DFT results

rhombohedral ZnCdSeS in R3m, rhombohedral by r2SCAN -> Vzz at the Cd nucleus -2.32 ×10²¹ V/m², (Vxx − Vyy)/Vzz at the Cd site 0.00, Vzz at the Zn nucleus -0.24 ×10²¹ V/m², (Vxx − Vyy)/Vzz at the Zn site 0.00, magnitude of CQ(Zn) 0.708 MHz, frequency of the uppermost Zn NQR line 0.212 MHz
tetragonal Cu4Zr2As5 in I4/mmm, tetragonal by r2SCAN -> Vzz at the Zr nucleus -0.05 ×10²¹ V/m², (Vxx − Vyy)/Vzz at the Zr site 0.00, magnitude of CQ(Zr) 0.202 MHz, frequency of the uppermost Zr NQR line 0.061 MHz, Vzz at the Cu nucleus -1.10 ×10²¹ V/m², (Vxx − Vyy)/Vzz at the Cu site 0.24